MACE-MPA-0 (machine-learned potential) run on LuP4Sc5Se4 (space group P-1, no. 2) finished: conventional cell volume = 318.6 Å³, number of formula units Z = 1
SevenNet-l3i5 (machine-learned potential) run on AgBr2Cu (space group R3m, no. 160) finished: volume of the conventional unit cell (hexagonal axes) = 325.8 Å³, number of atoms in the cell = 12
r2SCAN meta-GGA run on CdCuSe2 (space group R3m, no. 160) finished: cell volume V (hexagonal axes, Z = 3) = 290.3 Å³, volume per atom = 24.19 Å³
DFT (PBEsol) run on Cd2GeO4 (cadmium orthogermanate) (space group I4/mmm, no. 139) finished: volume of the conventional unit cell = 160.9 Å³, number of atoms in the cell = 14
DFT (PBEsol) run on Ag4Au4Pt (space group I4/mmm, no. 139) finished: volume of the conventional unit cell = 297.5 Å³, number of atoms in the cell = 18
r2SCAN meta-GGA run on CrZr15O6N18 (space group R3) finished: unit cell volume (hexagonal axes) = 1549 Å³, number of atoms in the cell = 120
PET-OMat-S (machine-learned potential) run on O4SbW (space group I41/a, no. 88) finished: unit cell volume = 315.0 Å³, number of formula units Z = 4
vdW-DF-cx run on Pt2Ti3V3 (space group R32, no. 155) finished: cell volume (hexagonal axes) = 348.3 Å³, number of formula units Z = 3
PBE+U run on Eu5Re3Zn2 (space group I213, no. 199) finished: cell volume V (40 atoms) = 1031 Å³
GFN1-xTB (tight binding) run on InAlPAs (space group P3m1) finished: cell volume = 94.38 Å³, number of formula units Z = 1
rVV10 run on 1T-titanium diselenide finished: unit-cell volume = 67.65 Å³, number of atoms in the cell = 3, volume per atom = 22.55 Å³
PET-OMat-S (machine-learned potential) run on MoTi (space group Pm-3m, no. 221) finished: unit cell volume = 31.56 Å³, number of atoms in the cell = 2, volume per atom = 15.78 Å³
r2SCAN+U run on Ca2CoAlO5 (space group P1) finished: volume of the unit cell (Z = 2) = 211.5 Å³
r2SCAN+D3(BJ) run on LiI (lithium iodide) (space group P-3m1, no. 164) finished: conventional cell volume = 127.6 Å³, number of atoms in the cell = 4
r2SCAN meta-GGA run on As2MnNaTc (space group I-4m2, no. 119) finished: cell volume (10 atoms) = 193.9 Å³, volume per atom = 19.39 Å³
PET-OMATPES (a learned potential that was trained on r2SCAN), at its own relaxed structure and not DFT's run on Ni2In-type GaMnPt finished: conventional cell volume (Z = 2) = 90.66 Å³
DFT-LDA run on GeSe2Sn (space group Cmc21, no. 36) finished: conventional cell volume = 397.2 Å³, number of formula units Z = 4, volume per atom = 24.83 Å³
MACE-MPA-0 (machine-learned potential) run on AgAlO2 (silver aluminum oxide) (space group Pna21, no. 33) finished: conventional cell volume = 212.3 Å³, number of atoms in the cell = 16, volume per atom = 13.27 Å³
r2SCAN meta-GGA run on Ti2N2IBr (space group Pmm2) finished: cell volume = 121.8 Å³, number of formula units Z = 1
r2SCAN meta-GGA run on 1T-TiTe2 (space group P-3m1) finished: unit cell volume = 86.46 Å³, number of formula units Z = 1, volume per atom = 28.82 Å³
PET-OMat-S (machine-learned potential) run on AlGaInP2Sb (space group Cm, no. 8) finished: unit cell volume = 614.8 Å³, number of formula units Z = 4, volume per atom = 25.62 Å³
r2SCAN meta-GGA run on GaMn2O6Pa (space group R3, no. 146) finished: cell volume V (hexagonal axes) = 362.1 Å³, number of formula units Z = 3
r2SCAN+rVV10 run on naphthalene (C10H8) finished: unit cell volume (36 atoms) = 322.9 Å³, volume per atom = 8.969 Å³
MS2 run on BrCsI2Sn perovskite (space group P4/mmm, no. 123) finished: unit cell volume (5 atoms) = 225.0 Å³
SevenNet-0 (machine-learned potential) run on CdCl8Li6 (space group Fm-3m, no. 225) finished: unit cell volume = 1129 Å³, number of formula units Z = 4
DFT (PBEsol) run on Na4AgI5 (space group Immm) finished: conventional cell volume = 627.4 Å³, number of atoms in the cell = 20
HSEsol run on GeLi2Te3 (space group Cmc21, no. 36) finished: cell volume = 711.4 Å³, number of atoms in the cell = 24
r2SCAN meta-GGA run on Ca3SiO5 (tricalcium silicate) (space group P-43m, no. 215) finished: unit cell volume (9 atoms) = 122.3 Å³
r2SCAN meta-GGA run on EuKO8W2 (space group C2/c, no. 15) finished: volume of the conventional unit cell (48 atoms) = 650.4 Å³
r2SCAN+rVV10 run on As3CrMoP (space group Cm, no. 8) finished: volume of the unit cell = 183.2 Å³, number of atoms in the cell = 12, volume per atom = 15.26 Å³
r2SCAN meta-GGA run on Zn2GeSiAs4 (space group I-4) finished: unit-cell volume = 351.8 Å³, number of atoms in the cell = 16, volume per atom = 21.99 Å³
r2SCAN meta-GGA run on Li2S4ThTl2 (space group C2/m, no. 12) finished: unit-cell volume (Z = 2) = 439.6 Å³, volume per atom = 24.42 Å³